DFT results

Calculations on V7Os (space group I4/mmm) with DFT-r2SCAN yield a unit cell volume of 211.8 Å³, a number of atoms in the cell of 16 and a volume per atom of 13.24 Å³.
With r²SCAN+U, we obtain for ScAl2CrO6 (space group R3) a unit-cell volume (hexagonal axes) of 571.8 Å³ and a number of formula units Z of 6.
With PET-OMat-S (machine-learned potential), we obtain for La4P3Sb (space group Cmmm) a volume of the conventional unit cell (16 atoms) of 471.3 Å³.
Calculations on Na2HgO2 (space group I4/mmm) with DFT-r2SCAN yield a unit cell volume of 154.2 Å³ and a number of formula units Z of 2.
With PET-MAD-S 1.6 (machine-learned potential), we obtain for CdZnO2 (space group P-4m2) a unit-cell volume of 55.31 Å³ and a number of formula units Z of 1.
Calculations on AgCu (space group R-3m) with WC yield a unit cell volume (hexagonal axes) of 86.03 Å³, a number of atoms in the cell of 6 and a volume per atom of 14.34 Å³.
Calculations on Ag2PS3 (silver hexathiohypodiphosphate) (space group P-1) with r²SCAN+D4 yield a cell volume (12 atoms) of 250.0 Å³.
Calculations on ZnMnSeS (space group P3m1) with DFT-PBE yield a conventional cell volume of 367.1 Å³ and a number of atoms in the cell of 16.